Formula  Symmetry  Functional  E_f [eV per atom]
In2WO4  #227  DFT (PBE)  -1.54